DFT results

* TiV2O4 (Imma, orthorhombic): DFT-HSE06 total spin moment 0.00 μB per formula unit
* ZrRuCo4 (F-43m): BEEF-vdW (remark: another spin order may be lower) total spin moment 6.46 μB per formula unit
* Ge2Te3 (P-31m, trigonal): r²SCAN+D4 total spin moment 0.00 μB per formula unit
* EuOH (R-3m, rhombohedral): DFT-PBEsol (remark: another spin order may be lower) total spin moment 6.0 μB per formula unit